Calculated properties

Calculations on KCu7S4 in P1 with DFT-r2SCAN yield a K 3p orbital occupancy per atom of 6.0, a centre of gravity of the occupied K 3p states with respect to the top of the valence band of -14.61 eV, a Cu 3d orbital occupancy per atom of 9.8, a centre of gravity of the occupied Cu 3d states with respect to the top of the valence band of -2.65 eV, a S 3p orbital occupancy per atom of 5.0 and a centre of gravity of the occupied S 3p states with respect to the top of the valence band of -4.46 eV.

With DFT-r2SCAN, we obtain for beta-cobalt monoaluminide a Co 3d orbital occupancy per atom of 8.1, a centroid of the occupied Co 3d PDOS (E_F = 0) of -2.09 eV, an Al 3p orbital occupancy per atom of 2.3 and a centroid of the occupied Al 3p PDOS (E_F = 0) of -4.48 eV.

Calculations on C12H10CoN8 in P-1 with r2SCAN+rVV10 yield a Co 3d orbital occupancy per atom of 7.3, a centre of gravity of the occupied Co 3d states with respect to the top of the valence band of -2.01 eV, a C 2p orbital occupancy per atom of 2.6, a centre of gravity of the occupied C 2p states with respect to the top of the valence band of -5.65 eV, a N 2p orbital occupancy per atom of 3.3 and a centre of gravity of the occupied N 2p states with respect to the top of the valence band of -5.32 eV.

Calculations on Sr2MgPt2 in Immm with DFT-r2SCAN yield a Pt 5d orbital occupancy per atom of 9.5 and a centroid of the occupied Pt 5d PDOS (E_F = 0) of -3.03 eV.

Calculations on YPdCuSi2 in I-4m2 with DFT-r2SCAN yield an Y 4d orbital occupancy per atom of 2.2, a centroid of the occupied Y 4d PDOS (E_F = 0) of -2.71 eV, a Pd 4d orbital occupancy per atom of 9.3, a centroid of the occupied Pd 4d PDOS (E_F = 0) of -4.07 eV, a Cu 3d orbital occupancy per atom of 9.7 and a centroid of the occupied Cu 3d PDOS (E_F = 0) of -3.56 eV.

With DFT-r2SCAN, we obtain for YPt7Sn2Ge2 in I4/mmm a Sn 5p orbital occupancy per atom of 2.3, a centroid of the occupied Sn 5p PDOS (E_F = 0) of -3.16 eV, a Ge 4s orbital occupancy per atom of 1.6, a centroid of the occupied Ge 4s PDOS (E_F = 0) of -8.58 eV, a Ge 4p orbital occupancy per atom of 2.5 and a centroid of the occupied Ge 4p PDOS (E_F = 0) of -3.65 eV.

Calculations on C4H2N2NiO5S in P2_1 with r2SCAN+rVV10 yield a N 2p orbital occupancy per atom of 3.6, a centre of gravity of the occupied N 2p states with respect to the top of the valence band of -5.24 eV, a H 1s orbital occupancy per atom of 0.4, a centre of gravity of the occupied H 1s states with respect to the top of the valence band of -7.72 eV, a S 3p orbital occupancy per atom of 3.1 and a centre of gravity of the occupied S 3p states with respect to the top of the valence band of -4.57 eV.

Calculations on Mg8Pt in I4/mmm with DFT-r2SCAN yield a Pt 5d orbital occupancy per atom of 9.5 and a centroid of the occupied Pt 5d PDOS (E_F = 0) of -3.29 eV.

Calculations on FrPb2F5 in I4/mmm with r2SCAN+rVV10 yield a Pb 6s orbital occupancy per atom of 1.8, a centre of gravity of the occupied Pb 6s states with respect to the top of the valence band of -4.97 eV, a Pb 6p orbital occupancy per atom of 0.8, a centre of gravity of the occupied Pb 6p states with respect to the top of the valence band of -3.48 eV, a F 2p orbital occupancy per atom of 5.7 and a centre of gravity of the occupied F 2p states with respect to the top of the valence band of -2.69 eV.

With DFT-r2SCAN, we obtain for NdNi2P2 in I4/mmm a Nd 5d orbital occupancy per atom of 2.5, a Ni 3d orbital occupancy per atom of 8.9, a centroid of the occupied Ni 3d PDOS (E_F = 0) of -2.38 eV, a P 3p orbital occupancy per atom of 3.7 and a centroid of the occupied P 3p PDOS (E_F = 0) of -4.94 eV.

Calculations on C14H8AsF8N3S in C2/c with r2SCAN+rVV10 yield a F 2p orbital occupancy per atom of 5.5 and a centre of gravity of the occupied F 2p states with respect to the top of the valence band of -4.50 eV.

Calculations on CoRhPd2As2 in P-4m2 with DFT-r2SCAN yield an As 4s orbital occupancy per atom of 1.6, a centroid of the occupied As 4s PDOS (E_F = 0) of -12.49 eV, an As 4p orbital occupancy per atom of 3.5 and a centroid of the occupied As 4p PDOS (E_F = 0) of -5.18 eV.

With DFT-r2SCAN, we obtain for Ni12B5As in Immm a Ni 3d orbital occupancy per atom of 8.8, a centroid of the occupied Ni 3d PDOS (E_F = 0) of -2.33 eV, a B 2p orbital occupancy per atom of 2.7, a centroid of the occupied B 2p PDOS (E_F = 0) of -5.41 eV, an As 4s orbital occupancy per atom of 1.6 and a centroid of the occupied As 4s PDOS (E_F = 0) of -13.28 eV.

With DFT-r2SCAN, we obtain for Cr2Ni9Ir in P-1 a Cr 3d orbital occupancy per atom of 5.1, a centroid of the occupied Cr 3d PDOS (E_F = 0) of -2.35 eV, a Ni 3d orbital occupancy per atom of 8.8, a centroid of the occupied Ni 3d PDOS (E_F = 0) of -2.19 eV, an Ir 5d orbital occupancy per atom of 8.0 and a centroid of the occupied Ir 5d PDOS (E_F = 0) of -3.80 eV.

With r2SCAN+rVV10, we obtain for C13H12HgN8 in P-1 a H 1s orbital occupancy per atom of 0.7 and a centre of gravity of the occupied H 1s states with respect to the top of the valence band of -5.99 eV.

Calculations on Li2CoOF3 in P4_1 with r2SCAN+U yield a Co 3d orbital occupancy per atom of 6.8, a centre of gravity of the occupied Co 3d states with respect to the top of the valence band of -4.47 eV, an O 2p orbital occupancy per atom of 5.1, a centre of gravity of the occupied O 2p states with respect to the top of the valence band of -2.17 eV, a F 2p orbital occupancy per atom of 5.8 and a centre of gravity of the occupied F 2p states with respect to the top of the valence band of -3.55 eV.